Computed values

[r2SCAN] Cr3NPt in P-4m2, No. 115, (001) facet, top layer CrPt, then Cr and, on the other side, top layer Cr, then N: mean specific surface energy = 1.89 J/m^2, tensile surface stress averaged over both faces and all in-plane directions = 1.2 N/m
[r2SCAN] BaCu8P4 in I4/m, No. 87, (350) facet, top layer BaCu2 (out of BaCu4), then 2 P (out of Cu2P2), 2 Cu (out of Cu2P2), BaCu2 (out of BaCu4) and Cu2P2 and, on the other side, top layer 2 Cu (out of BaCu4), then 2 P (out of Cu2P2), 2 Cu (out of Cu2P2), 2 Cu (out of BaCu4) and Cu2P2: mean specific surface energy = 1.22 J/m^2, tensile surface stress averaged over both faces and all in-plane directions = -0.1 N/m
[r2SCAN] O8PbZr3 in I-42m, No. 121, (114) facet, top layer half a layer of O, then 2 O (out of 3 O) and PbZr and, on the other side, top layer O (out of 3 O), then O, half a layer of O and 2 Zr: mean specific surface energy = 1.10 J/m^2, occupied surface-state energy referenced to the valence band top = 0.70 eV, depth of empty surface states below the conduction band minimum = 0.38 eV, tensile surface stress averaged over both faces and all in-plane directions = 3.5 N/m
[r2SCAN] double perovskite InIrO6Sr2, (011) facet, top layer O, then Sr and, on the other side, top layer 2 In, then O: mean specific surface energy = 1.23 J/m^2, tensile surface stress averaged over both faces and all in-plane directions = 0.6 N/m
[r2SCAN] K2NiF4-type Ba2O4Ru in I4/mmm, No. 139, (101) facet, top layer half a layer of Ba, then O: mean specific surface energy = 1.04 J/m^2, tensile surface stress averaged over both faces and all in-plane directions = 1.0 N/m
[r2SCAN] CaCu5-type Cu5Sr, (10-10) facet, top layer Cu, then 2 Cu and, on the other side, top layer SrCu, then Cu: mean specific surface energy = 1.08 J/m^2, tensile surface stress averaged over both faces and all in-plane directions = 1.2 N/m
[r2SCAN] B3Co7Sm2 in P6/mmm, No. 191, (10-10) facet, top layer Sm4Co4, then CoB3 and, on the other side, top layer CoB3, then 8 Co: mean specific surface energy = 2.29 J/m^2, tensile surface stress averaged over both faces and all in-plane directions = 1.5 N/m
[r2SCAN] Ba2InSbO6 in Fm-3m, (100) surface, ending in O over 2 Ba and, on the other side, ending in InSbO4 over O: mean specific surface energy = 1.19 J/m^2, occupied surface-state energy referenced to the valence band top = 0.41 eV, depth of empty surface states below the conduction band minimum = 0.66 eV, tensile surface stress averaged over both faces and all in-plane directions = 1.9 N/m
[r2SCAN] Cu2GeS3 in Imm2, (011) surface, ending in half a plane of Cu over S and Ge and, on the other side, ending in half a plane of Cu over S and Cu: mean specific surface energy = 0.47 J/m^2, tensile surface stress averaged over both faces and all in-plane directions = -0.4 N/m
[r2SCAN] filled skutterudite Fe4P12Y, (100) facet, top layer 4 P, then 4 Fe and, on the other side, top layer YP4, then 4 P: mean specific surface energy = 1.42 J/m^2, tensile surface stress averaged over both faces and all in-plane directions = 0.0 N/m
[r2SCAN+rVV10] As3In5S3 in Pmm2, No. 25, (010) facet, top layer InAs, then InAs and InS and, on the other side, top layer InAs, then InS: mean specific surface energy = 0.67 J/m^2, tensile surface stress averaged over both faces and all in-plane directions = 0.3 N/m
[r2SCAN] B2BiFO4 in P32, No. 145, (0001) facet, top layer O, then 2 O and, on the other side, top layer F, then O: mean specific surface energy = 0.82 J/m^2, occupied surface-state energy referenced to the valence band top = 0.24 eV, depth of empty surface states below the conduction band minimum = 1.11 eV, tensile surface stress averaged over both faces and all in-plane directions = 0.3 N/m
[r2SCAN] NbTi6Zn5 in Cmmm, No. 65, (021) facet, top layer Zn, then Ti and Zn and, on the other side, top layer Ti, then Zn, Ti and Zn: mean specific surface energy = 1.97 J/m^2, tensile surface stress averaged over both faces and all in-plane directions = 0.4 N/m